Crystal, Symmetry, System, Method, Remark, Result
La₂Sc₃In₄, "P2₁/c, No. 14", -, r2SCAN, -, E above hull 7 meV/atom; crystal binding energy relative to isolated atoms 3.85 eV per atom; D(E_F) 0.59 per eV per atom; bare Sommerfeld coefficient 12.51 mJ/(mol K²); theoretical density 5.83 g cm⁻³
Cu2InGa2, P63/mmc, -, r2SCAN, -, E above hull 62 meV/atom; crystal binding energy relative to isolated atoms 3.21 eV per atom; D(E_F) 0.36 per eV per atom; bare Sommerfeld coefficient 4.25 mJ/(mol K²); theoretical density 7.45 g cm⁻³
Sc₅Hf₃N₈, "R3̄m, No. 166", -, "a learned potential, harmonic, at constant volume, without any electrons' part, on a structure that the potential relaxed and DFT didn't", -, harmonic vibrational heat capacity at T = 298 K using a machine-learning force field (MLFF) 299 J/(mol K)
Sr₂AuAs, "Fm3̄m, No. 225", -, r2SCAN+rVV10, -, isochoric molar heat capacity at 50 K 57.2 J/(mol K); isochoric molar heat capacity at 100 K 84.8 J/(mol K); isochoric molar heat capacity at 200 K 95.6 J/(mol K); isochoric molar heat capacity at 298 K 98.0 J/(mol K); isochoric molar heat capacity at 600 K 99.2 J/(mol K); isochoric molar heat capacity at 1000 K 99.6 J/(mol K)
Na₆WP₄, "P6₃mc, No. 186", -, r2SCAN, -, S_vib(50 K) 32 J/(mol K); S_vib(100 K) 112 J/(mol K); S_vib(200 K) 252 J/(mol K); S_vib(298 K) 350 J/(mol K); S_vib(600 K) 534 J/(mol K); S_vib(1000 K) 672 J/(mol K)
LuNiC2, P4/nmm, -, PBEsol+DMFT, -, γ_el 4.228 mJ/(mol K²)
amorphous Co72B12P11Cr5, -, -, r2SCAN, a learned potential made the glass, vibrational entropy at 300 K 3.10 k_B per atom; zero-point vibrational energy 46.1 meV/atom
Zn(H₂PO₂)₂, "Pmma, No. 51", -, r2SCAN+rVV10, -, isochoric molar heat capacity at 50 K 33 J/(mol K); isochoric molar heat capacity at 100 K 74 J/(mol K); isochoric molar heat capacity at 200 K 117 J/(mol K); isochoric molar heat capacity at 298 K 145 J/(mol K); isochoric molar heat capacity at 600 K 202 J/(mol K); isochoric molar heat capacity at 1000 K 236 J/(mol K)
Ti₃Ta₃Ir₂, "R32, No. 155", -, r2SCAN, -, E above hull 0.0 meV/atom; crystal binding energy relative to isolated atoms 7.12 eV per atom; D(E_F) 0.61 per eV per atom; bare Sommerfeld coefficient 11.44 mJ/(mol K²); theoretical density 13.73 g cm⁻³; ΔH_f (incl. SOC) -0.614 eV per atom
ZrGe, "Pnma, No. 62", -, "r2SCAN, harmonic, at constant volume", -, C_V(298 K) from r2SCAN harmonic phonons 46.8 J/(mol K)
"a-Zn–Sn–Ge–O (33.3 at.% Zn, 7.1 at.% Sn, 4 at.% Ge and 55.6 at.% O)", -, -, r2SCAN+rVV10, a learned potential made the glass, vibrational entropy at 300 K 2.68 k_B per atom; zero-point vibrational energy 62.2 meV/atom
Ti₆O(010), "Cmmm, No. 65", 8.1 Å thick film, PBEsol+DMFT, -, γ_el 37.905 mJ/(mol K²)